Calculated properties

When Hf5Sn2S12 (C2/m) is calculated with PBE, the conventional cell volume (Z = 2) is 1162 Å³.
When Ge6SiO8 (P63mc, hexagonal) is calculated with MACE-MPA-0 (machine-learned potential), the conventional cell volume is 483.0 Å³ and the number of formula units Z is 2.
When Ga2Al3P3Sb2 (R3m, rhombohedral) is calculated with SevenNet-l3i5 (machine-learned potential), the conventional cell volume (hexagonal axes) is 723.9 Å³ and the number of formula units Z is 3.
When Sc4Ir2Tl (R-3m, rhombohedral) is calculated with PBEsol, the conventional cell volume (hexagonal axes, Z = 3) is 413.1 Å³.
We ran PBEsol on Ca2CeAgS4 (P2/m, monoclinic) and found that its conventional cell volume is 175.8 Å³ and its number of atoms in the cell is 8.
When HfTe (I41md) is calculated with LDA, the conventional cell volume is 180.1 Å³, the number of atoms in the cell is 8 and the volume per atom is 22.51 Å³.
We ran LDA on PtRu3GeSi3 (Pm, monoclinic) and found that its conventional cell volume is 110.1 Å³, its number of atoms in the cell is 8 and its volume per atom is 13.77 Å³.
We ran SCAN on WRe (Pm-3m, cubic) and found that its conventional cell volume (2 atoms) is 30.11 Å³ and its volume per atom is 15.05 Å³.
When Gd2Fe3Ni7 (Cmmm, orthorhombic) is calculated with r2SCAN, the conventional cell volume (Z = 2) is 335.3 Å³ and the volume per atom is 13.97 Å³.
We ran r2SCAN on ScIrCuSi2 (I-4m2, tetragonal) and found that its conventional cell volume (10 atoms) is 151.1 Å³.
When Li2MgZnAs2 (P-4m2, tetragonal) is calculated with r2SCAN, the conventional cell volume is 109.9 Å³ and the number of atoms in the cell is 6.
We ran r2SCAN+rVV10 on UHI2 (R3m) and found that its conventional cell volume (hexagonal axes, Z = 3) is 340.0 Å³.